Calculations on CuRhLu2Ge4 (#38) with SevenNet-0 (machine-learned potential) yield a volume of the unit cell of 291.8 Å³, a number of atoms in the cell of 16 and a volume per atom of 18.24 Å³. With DFT-PBE, we obtain for Al8Ni3CoFe4 (#221) a cell volume V (16 atoms) of 189.0 Å³. Calculations on Pb2Rh3S2 (#166) with DFT-PBEsol yield a cell volume (hexagonal axes, Z = 3) of 388.1 Å³. Calculations on Ga3ScC3 (#194) with DFT-HSE06 yield a volume of the unit cell (14 atoms) of 168.7 Å³. With DFT-PBEsol, we obtain for NiCo4Hf5 (#123) a cell volume of 150.2 Å³ and a number of atoms in the cell of 10. With DFT-PBEsol, we obtain for ZrSi3C4 (#156) a conventional cell volume (8 atoms) of 93.93 Å³. With DFT-PBEsol, we obtain for PdNb (#129) a volume of the unit cell (Z = 2) of 64.69 Å³. With PET-OMAD-S (machine-learned potential), we obtain for Pt2NbCd (#123) a unit-cell volume of 65.59 Å³, a number of atoms in the cell of 4 and a volume per atom of 16.40 Å³. With DFT-r2SCAN, we obtain for InMgSr (#129) a unit cell volume (Z = 2) of 187.1 Å³ and a volume per atom of 31.19 Å³. With DFT-PBEsol, we obtain for Al4CoY2Ge2 (#139) a cell volume V of 323.1 Å³ and a number of atoms in the cell of 18. Calculations on Zn2Cd3SSe4 (#160) with DFT-PBEsol yield a unit cell volume (hexagonal axes) of 751.8 Å³ and a number of formula units Z of 3. Calculations on AlNaRb2O3 (#12) with DFT-r2SCAN yield a unit-cell volume (28 atoms) of 482.7 Å³. Calculations on Fe4MnHf (#216) with DFT-r2SCAN yield a cell volume of 321.1 Å³ and a number of atoms in the cell of 24. Calculations on Co2PtPdO4 (#12) with PET-OMat-S (machine-learned potential) yield a unit cell volume of 167.9 Å³ and a number of formula units Z of 2. Calculations on AlBiSc2O6 (#187) with DFT-PBEsol yield a unit cell volume of 128.2 Å³ and a number of atoms in the cell of 10. Calculations on LaAgAuSi2 (F222) with BLYP yield a volume of the conventional unit cell (20 atoms) of 423.3 Å³. With vdW-DF-cx, we obtain for ordered Mg0.5Cd0.5S (#8) a volume of the unit cell of 388.4 Å³ and a number of atoms in the cell of 16. With MACE-MPA-0 (machine-learned potential), we obtain for HgCd4S5 (#82) a volume of the conventional unit cell of 529.5 Å³, a number of formula units Z of 2 and a volume per atom of 26.47 Å³. Calculations on Zn2ScSb (#139) with DFT-PBEsol yield a unit cell volume of 149.1 Å³ and a number of formula units Z of 2. With DFT-r2SCAN, we obtain for GaCoMn (#164) a unit-cell volume of 76.38 Å³ and a number of atoms in the cell of 6. Calculations on ZrRhCuSn (F-43m) with DFT-HSE06 yield a unit cell volume (Z = 4) of 266.5 Å³. Calculations on CaAgGe (P63/mmc) with BEEF-vdW yield a unit cell volume (6 atoms) of 137.4 Å³. With r2SCAN+rVV10, we obtain for YBiIn2O6 (Pbcm) a volume of the conventional unit cell (Z = 4) of 554.0 Å³. With DFT-r2SCAN, we obtain for Ga2Ta4C (#55) a unit-cell volume (Z = 2) of 220.1 Å³. Calculations on ordered In0.25Ga0.75S (#160) with rev-vdW-DF2 yield a unit-cell volume (hexagonal axes, 24 atoms) of 551.7 Å³. With DFT-PBEsol, we obtain for Ag4ScZr3 (#107) a volume of the conventional unit cell (16 atoms) of 309.0 Å³ and a volume per atom of 19.31 Å³. Calculations on cesium hexabromoselenate(IV) (Cs2SeBr6) (#225) with DFT-PBEsol yield a unit cell volume (Z = 4) of 1217 Å³. With DFT-r2SCAN, we obtain for FeCoIr2 (P4/mmm) a unit cell volume of 52.28 Å³ and a number of formula units Z of 1. With SevenNet-0 (machine-learned potential), we obtain for Cs2NaNF6 (Fm-3m) a cell volume V of 652.6 Å³, a number of atoms in the cell of 40 and a volume per atom of 16.32 Å³. With DFT-r2SCAN, we obtain for CrNb14B30 (#191) a volume of the unit cell (45 atoms) of 413.1 Å³. Calculations on AuRh2 (#164) with DFT-PBEsol yield a cell volume V of 44.03 Å³ and a number of formula units Z of 1. With optB88-vdW, we obtain for Ti2ZrScP2 (#107) a cell volume (Z = 2) of 199.4 Å³ and a volume per atom of 16.62 Å³.